Computed values

| formula | symmetry | functional | result |
|---|---|---|---|
| monoclinic Cr₂MgTe₅Zr | C2/m | r²SCAN+rVV10 | cell volume V 3725 Å³; number of formula units Z 16; volume per atom 25.87 Å³ |
| parascandolaite (F₃KMg) | - | DFT (r2SCAN) | cell volume V 62.65 Å³; number of formula units Z 1 |
| orthorhombic Pb₅SSe₂Te₂ | Imm2 | GFN1-xTB (tight binding) | unit cell volume 543.1 Å³; number of atoms in the cell 20 |
| trigonal CaO₆Ta₂ | P3̄1m | DFT (r2SCAN) | unit cell volume (9 atoms) 120.3 Å³ |
| monoclinic Na₅Pd₂Tl₅ | C2/m | DFT (r2SCAN) | conventional cell volume 561.1 Å³; number of atoms in the cell 24; volume per atom 23.38 Å³ |
| tetragonal ordered Si₀.₅Ge₀.₅ | P4₃22 | hybrid DFT (HSE06) | unit cell volume 170.7 Å³; number of atoms in the cell 8 |
| orthorhombic BSe | Fmm2 | r²SCAN+rVV10 | unit cell volume 264.0 Å³; number of atoms in the cell 16; volume per atom 16.50 Å³ |
| monoclinic BeCd₂HgMg₂Se₆ | Pm | SCAN | unit cell volume 307.9 Å³; number of atoms in the cell 12 |
| triclinic Ag₁₆AtIn₁₆PS₁₅Se₁₅ | P1 | HSEsol | unit-cell volume 1645 Å³; number of formula units Z 1 |
| LuYGa2O6 | Imm2 | MACE-MPA-0 (machine-learned potential) | unit-cell volume (Z = 2) 226.2 Å³ |
| tetragonal Se₂Sr₂Te | I4/mmm | PET-MAD-S 1.6+D3(BJ) (machine-learned potential) | cell volume V (10 atoms) 300.5 Å³ |
| monoclinic Al₅As₄Ga₃Sb₄ | Pm | AM05 | conventional cell volume (16 atoms) 422.2 Å³ |